Calculated properties

formula & space group & theory & result \\
\hline
Sr3CdRhO6 & R-3c & r2SCAN & Cd 4d orbital occupancy per atom 9.9; occupied Cd 4d band centre relative to the VBM -7.73 eV; Rh 4d orbital occupancy per atom 7.0; occupied Rh 4d band centre relative to the VBM -3.38 eV; O 2p orbital occupancy per atom 5.2; occupied O 2p band centre relative to the VBM -2.87 eV \\
ZnS$_2$O$_6$F$_2$ & P-3 & r2SCAN+rVV10 & Zn 3d orbital occupancy per atom 10; occupied Zn 3d band centre relative to the VBM -3.51 eV; S 3p orbital occupancy per atom 1.2; occupied S 3p band centre relative to the VBM -6.31 eV; O 2p orbital occupancy per atom 4.9; occupied O 2p band centre relative to the VBM -2.98 eV \\
Rh-Ir-Pd compound Rh$_4$Ir$_2$Pd & R-3m & r2SCAN & Rh 4d orbital occupancy per atom 8.1; centroid of the occupied Rh 4d PDOS (E$_F$ = 0) -3.09 eV; Ir 5d orbital occupancy per atom 7.8; centroid of the occupied Ir 5d PDOS (E$_F$ = 0) -3.92 eV; Pd 4d orbital occupancy per atom 9.2; centroid of the occupied Pd 4d PDOS (E$_F$ = 0) -3.06 eV \\
lead tin selenide Pb$_3$SnSe$_4$ & P4/mmm & r2SCAN+rVV10 & Pb 6s orbital occupancy per atom 1.9; centroid of the occupied Pb 6s PDOS (E$_F$ = 0) -8.09 eV; Pb 6p orbital occupancy per atom 1.6; Sn 5s orbital occupancy per atom 1.9; centroid of the occupied Sn 5s PDOS (E$_F$ = 0) -6.31 eV; Sn 5p orbital occupancy per atom 1.7 \\
strontium nickel silver germanide SrNiAgGe & P4/nmm & r2SCAN & Ge 4p orbital occupancy per atom 3.5; centroid of the occupied Ge 4p PDOS (E$_F$ = 0) -2.94 eV \\
strontium indium plutonium chloride SrInPuCl$_6$ & P-31c & r2SCAN+U & Cl 3p orbital occupancy per atom 5.5; occupied Cl 3p band centre relative to the VBM -2.73 eV \\
molybdenum chromium gallium carbide MoCrGaC & P6$_3$mc & r2SCAN & Mo 4d orbital occupancy per atom 5.1; centroid of the occupied Mo 4d PDOS (E$_F$ = 0) -3.26 eV; Cr 3d orbital occupancy per atom 5.0; centroid of the occupied Cr 3d PDOS (E$_F$ = 0) -2.43 eV; Ga 4s orbital occupancy per atom 1.1; centroid of the occupied Ga 4s PDOS (E$_F$ = 0) -6.47 eV \\
V-Mn-Al compound VMnAl & P4/nmm & r2SCAN & V 3d orbital occupancy per atom 3.9; centroid of the occupied V 3d PDOS (E$_F$ = 0) -1.47 eV; Mn 3d orbital occupancy per atom 5.8; centroid of the occupied Mn 3d PDOS (E$_F$ = 0) -2.45 eV; Al 3p orbital occupancy per atom 2.4; centroid of the occupied Al 3p PDOS (E$_F$ = 0) -3.97 eV \\